Simulation summary

Task: estimate the r2SCAN+SOC result for Sc3TlC [Pm-3m] (remark: The undoped crystal's own electrons and holes change the coefficient by 10 μV/K or more up to 10²⁰ per cm³ at 300 K, up to 10²⁰ at 600 K and up to 10²¹ at 900 K, and the second set's often at heavier doping and lower temperature too. Those values, of which some even have their sign reversed, hang on the overlap, and on giving electrons and holes the same relaxation time. r2SCAN can close a real gap. HSE06 gives these bands no gap).
Answer: S_undoped(300 K) with DOS scattering 21 μV/K, S_undoped(600 K) with DOS scattering 19 μV/K and S_undoped(900 K) with DOS scattering 21 μV/K

Q: What does r2SCAN+SOC give for CaGe3S4 [Cmcm] (remark: The undoped crystal's own electrons and holes change the coefficient by 10 μV/K or more up to 10¹⁸ per cm³ at 900 K, and the second set's often at heavier doping and lower temperature too. Those values hang on the gap, and on giving electrons and holes the same relaxation time. r2SCAN usually makes a gap too narrow. HSE06 gives these bands a gap of 1.10 eV)?
A: The S_undoped(600 K) with DOS scattering is 510 μV/K and the S_undoped(900 K) with DOS scattering is 386 μV/K.

Task: estimate the HSE06+SOC result for Ag2HgS4Sn [I-42m].
Answer: S_undoped(600 K) with DOS scattering -796 μV/K and S_undoped(900 K) with DOS scattering -521 μV/K

Task: estimate the HSE06+SOC result for AlPtTa [F-43m].
Answer: S_undoped(600 K) with DOS scattering -784 μV/K and S_undoped(900 K) with DOS scattering -518 μV/K

Q: What does HSE06+SOC give for WGe2 [I4/mmm]?
A: The S_undoped(300 K) with DOS scattering is 3 μV/K, the S_undoped(600 K) with DOS scattering is -5 μV/K and the S_undoped(900 K) with DOS scattering is -13 μV/K.

Task: estimate the r2SCAN+SOC result for SrPtO3 [Cmcm] (remark: The undoped crystal's own electrons and holes change the coefficient by 10 μV/K or more up to 10¹⁸ per cm³ at 900 K, and the second set's often at heavier doping and lower temperature too. Those values hang on the gap, and on giving electrons and holes the same relaxation time. r2SCAN usually makes a gap too narrow. HSE06 gives these bands a gap of 2.86 eV).
Answer: S_undoped(900 K) with DOS scattering -250 μV/K

Q: What does HSE06+SOC give for CdZnSe2 [P3m1]?
A: The S_undoped(900 K) with DOS scattering is -916 μV/K.

Q: What does r2SCAN+SOC give for P5Tm [P21/m] (remark: The undoped crystal's own electrons and holes change the coefficient by 10 μV/K or more up to 10¹⁹ per cm³ at 600 K and up to 10²⁰ at 900 K, and the second set's often at heavier doping and lower temperature too. Those values, of which some even have their sign reversed, hang on the gap, and on giving electrons and holes the same relaxation time. r2SCAN usually makes a gap too narrow. In the DFT code and without spin-orbit coupling, HSE06 gives these bands a gap of 0.69 eV)?
A: The S_undoped(300 K) with DOS scattering is -168 μV/K, the S_undoped(600 K) with DOS scattering is -189 μV/K and the S_undoped(900 K) with DOS scattering is -190 μV/K.

Task: estimate the r2SCAN+SOC result for Cu2HgSiTe2Se2 [C2] (remark: The undoped crystal's own electrons and holes change the coefficient by 10 μV/K or more up to 10¹⁹ per cm³ at 600 K and up to 10²⁰ at 900 K, and the second set's often at heavier doping and lower temperature too. Those values, of which some even have their sign reversed, hang on the gap, and on giving electrons and holes the same relaxation time. r2SCAN usually makes a gap too narrow. HSE06 gives these bands a gap of 0.76 eV).
Answer: S_undoped(300 K) with DOS scattering -318 μV/K, S_undoped(600 K) with DOS scattering -166 μV/K and S_undoped(900 K) with DOS scattering -120 μV/K

Task: estimate the r2SCAN+SOC result for Ag4O5Te [I4/m] (remark: The undoped crystal's own electrons and holes change the coefficient by 10 μV/K or more up to 10¹⁹ per cm³ at 300 K, up to 10²¹ at 600 K and up to 10²¹ at 900 K, and the second set's often at heavier doping and lower temperature too. Those values, of which some even have their sign reversed, hang on the gap, and on giving electrons and holes the same relaxation time. r2SCAN usually makes a gap too narrow. HSE06 gives these bands a gap of 0.86 eV).
Answer: S_undoped(300 K) with DOS scattering -221 μV/K, S_undoped(600 K) with DOS scattering -129 μV/K and S_undoped(900 K) with DOS scattering -103 μV/K

Task: estimate the r2SCAN+SOC result for NaSmTe2 [R-3m] (remark: The undoped crystal's own electrons and holes change the coefficient by 10 μV/K or more up to 10¹⁸ per cm³ at 900 K, and the second set's often at heavier doping and lower temperature too. Those values hang on the gap, and on giving electrons and holes the same relaxation time. r2SCAN usually makes a gap too narrow. In the DFT code and without spin-orbit coupling, HSE06 gives these bands a gap of 1.72 eV).
Answer: S_undoped(600 K) with DOS scattering 303 μV/K and S_undoped(900 K) with DOS scattering 115 μV/K

Q: What does r2SCAN+SOC give for Se2W [P-6m2] (remark: The undoped crystal's own electrons and holes change the coefficient by 10 μV/K or more up to 10¹⁸ per cm³ at 900 K, and the second set's often at heavier doping and lower temperature too. Those values hang on the gap, and on giving electrons and holes the same relaxation time. r2SCAN usually makes a gap too narrow. HSE06 gives these bands a gap of 1.42 eV)?
A: The S_undoped(900 K) with DOS scattering is 163 μV/K.

Task: estimate the r2SCAN+SOC result for chalcopyrite CuGaTe2 [I-42d] (remark: The undoped crystal's own electrons and holes change the coefficient by 10 μV/K or more up to 10¹⁹ per cm³ at 900 K, and the second set's often at heavier doping and lower temperature too. Those values hang on the gap, and on giving electrons and holes the same relaxation time. r2SCAN usually makes a gap too narrow. HSE06 gives these bands a gap of 1.18 eV).
Answer: S_undoped(600 K) with DOS scattering -484 μV/K and S_undoped(900 K) with DOS scattering -286 μV/K

Q: What does HSE06+SOC give for monoclinic NaSbS2 [C2/c]?
A: The S_undoped(900 K) with DOS scattering is 624 μV/K.

Task: estimate the HSE06 result for TbN [Fm-3m].
Answer: S_undoped(600 K) with DOS scattering -528 μV/K and S_undoped(900 K) with DOS scattering -380 μV/K

Task: estimate the r2SCAN+SOC result for Se2TeZn3 [Cc].
Answer: S_undoped(900 K) with DOS scattering -899 μV/K

Q: What does HSE06+SOC give for AgAuIn2O4 [P-6m2]?
A: The S_undoped(600 K) with DOS scattering is -471 μV/K and the S_undoped(900 K) with DOS scattering is -315 μV/K.

Task: estimate the r2SCAN+SOC result for AlNi2SbTi2 [I-42d] (remark: The undoped crystal's own electrons and holes change the coefficient by 10 μV/K or more up to 10¹⁹ per cm³ at 600 K and up to 10²⁰ at 900 K, and the second set's often at heavier doping and lower temperature too. Those values, of which some even have their sign reversed, hang on the gap, and on giving electrons and holes the same relaxation time. HSE06 gives these bands a gap of 0.79 eV).
Answer: S_undoped(600 K) with DOS scattering -576 μV/K and S_undoped(900 K) with DOS scattering -403 μV/K

Q: What does r2SCAN+SOC give for FIPb [P4/nmm]?
A: The S_undoped(900 K) with DOS scattering is -991 μV/K.

Task: estimate the HSE06+SOC result for As2BaIn2 [P2/m].
Answer: S_undoped(600 K) with DOS scattering -554 μV/K and S_undoped(900 K) with DOS scattering -374 μV/K